Calculated properties

Rb$_2$SeBr$_6$ (space group Fm$\bar{3}$m)
functional: DFT-PBEsol
conventional cell volume (Z = 4): 1150 Å³

ZrNi6Si4 (space group P-6m2)
functional: r2SCAN+rVV10
conventional cell volume (11 atoms): 131.4 Å³

ordered Sn$_{0.4}$Si$_{0.6}$ (space group R3m)
functional: DFT-PBEsol
unit cell volume (hexagonal axes): 774.7 Å³
number of atoms in the cell: 30

LuGa3 (space group Pm-3m)
functional: MACE-MPA-0 (machine-learned potential)
unit-cell volume: 74.56 Å³
number of formula units Z: 1
volume per atom: 18.64 Å³

Li$_5$InCl$_8$ (space group Cmmm)
functional: DFT-r2SCAN
unit cell volume: 556.9 Å³
number of formula units Z: 2
volume per atom: 19.89 Å³

BaSrPCl (space group R3m)
functional: optB88-vdW
unit cell volume (hexagonal axes, 12 atoms): 389.3 Å³

1T-PdSe2 (space group P-3m1)
functional: DFT-r2SCAN
volume of the unit cell (Z = 1): 61.55 Å³
volume per atom: 20.52 Å³

NbSn4S8Se2 (space group P3m1)
functional: rev-vdW-DF2
volume of the conventional unit cell (Z = 1): 341.6 Å³
volume per atom: 22.78 Å³